* KTi2TaO6 [P4mm]: AM05 (remark: not the ground state) magnetic moment per formula unit 1.37 μB
* YO (yttrium monoxide) [R-3m]: r²SCAN magnetic moment per formula unit 0.00 μB
* Ti3Mo2Co [P4/mmm]: r²SCAN magnetic moment per formula unit 0.19 μB
* HgAu2In4Te8 [P-42m]: r²SCAN magnetic moment per formula unit 0.00 μB
* TlBaBiCl6 [P3]: r2SCAN+rVV10 magnetic moment per formula unit 0.00 μB
* ZnNi5 [R32]: LDA (remark: another spin order may be lower) magnetic moment per formula unit 1.78 μB
* TiMnMoO7 [P-1]: PBE+U (remark: another spin order may be lower) magnetic moment per formula unit 3.0 μB
* KZn2PuCl8 [R-3]: r2SCAN+rVV10 magnetic moment per formula unit 5.00 μB
* CsCrS2 [P-1]: r²SCAN magnetic moment per formula unit 0.00 μB
* CrCuMn2O4F4 [Immm]: rVV10 (remark: doubtful: the cell isn't fully relaxed; another spin order may be lower) magnetic moment per formula unit 9.0 μB
* GdCo2Ge2 [I4/mmm]: r²SCAN (remark: other calculations of this phase find no net moment) magnetic moment per formula unit 7.25 μB
* Li2ThPt3 [P6/mmm]: r²SCAN magnetic moment per formula unit 0.00 μB
* CaInAlS4 [I-4]: r²SCAN magnetic moment per formula unit 0.00 μB
* ScIrSb [F-43m]: r²SCAN magnetic moment per formula unit 0.00 μB
* BaZr4N5 [C2/m]: r²SCAN magnetic moment per formula unit 0.00 μB
* Lu3Fe11C4 [P6/mmm]: PBE (remark: another spin order may be lower) magnetic moment per formula unit 13.91 μB
* Ba2WCu2P4 [P4_2/nnm]: r²SCAN magnetic moment per formula unit 0.00 μB
* La3Zn [P4/mmm]: r²SCAN magnetic moment per formula unit 0.00 μB
* PtNi [R-3m]: rVV10 magnetic moment per formula unit 1.00 μB
* KGdSeS [R3m]: r2SCAN+rVV10 magnetic moment per formula unit 0.00 μB
* FeCo2NiB2 [Fmm2]: PBEsol (remark: another spin order may be lower) magnetic moment per formula unit 3.93 μB
* CsPtBS3 [Cmcm]: HSEsol magnetic moment per formula unit 0.00 μB
* ZrIBr [R-3m]: r2SCAN+rVV10 magnetic moment per formula unit 0.00 μB
* wurtzite-stannite Cu2ZnGeTe4: r²SCAN magnetic moment per formula unit 0.00 μB